We ran MACE-MPA-0 (machine-learned potential) on cubic TaMn2Al (space group Fm-3m) and found that its unit cell volume is 216.6 Å³, its number of formula units Z is 4 and its volume per atom is 13.54 Å³.

We ran r2SCAN+rVV10 on orthorhombic NaSnPS (space group I2_12_12_1) and found that its unit-cell volume (Z = 4) is 414.2 Å³.

When tetragonal MgHgTe2 (space group P-4m2) is calculated with r2SCAN meta-GGA, the volume of the conventional unit cell (4 atoms) is 138.4 Å³.

We ran r2SCAN meta-GGA on orthorhombic SrCu2SnSe4 (space group Ama2) and found that its unit cell volume (32 atoms) is 802.2 Å³.

We ran r2SCAN meta-GGA on tetragonal La3Al4O7 (space group I4/mmm) and found that its cell volume (Z = 2) is 362.6 Å³.

When tetragonal HfZr2In (space group P4/mmm) is calculated with PET-OMat-S (machine-learned potential), the volume of the unit cell (Z = 1) is 88.76 Å³.

We ran HSE06 hybrid DFT on monoclinic Ca2FeN2 (space group C2/m) (remark: not the ground state; doubtful) and found that its unit cell volume (20 atoms) is 314.2 Å³.

We ran MACE-MPA-0 (machine-learned potential) on rhombohedral Cd2AsBr (space group R-3m) and found that its volume of the unit cell (hexagonal axes, Z = 3) is 313.2 Å³.

We ran rev-vdW-DF2 on monoclinic Sb4As2TeS3 (space group Cm) and found that its unit cell volume is 518.7 Å³ and its number of atoms in the cell is 20.

We ran DFT (PBEsol) on cubic Mo2CrMn (space group Fm-3m) and found that its unit cell volume (Z = 4) is 209.3 Å³.

When tetragonal RhIn2 (space group P4/mmm) is calculated with r2SCAN meta-GGA, the cell volume (Z = 1) is 63.59 Å³.

We ran r2SCAN meta-GGA on tetragonal CoHf7Zr8O32 (space group I-42m) and found that its volume of the unit cell (96 atoms) is 1077 Å³.

When monoclinic H3CdSCl3 (space group Pm) is calculated with PET-MAD-S 1.6+D3(BJ) (machine-learned potential), the cell volume (Z = 1) is 140.7 Å³ and the volume per atom is 17.59 Å³.

When rhombohedral NiAl4 (space group R-3m) is calculated with BEEF-vdW, the conventional cell volume (hexagonal axes) is 222.9 Å³, the number of formula units Z is 3 and the volume per atom is 14.86 Å³.

When tetragonal BaRh6P4 (space group I4/mmm) is calculated with r2SCAN meta-GGA, the volume of the unit cell is 363.4 Å³ and the number of atoms in the cell is 22.

When cubic RhAsS (space group P2_13) is calculated with DFT (PBEsol), the cell volume V (Z = 4) is 190.9 Å³.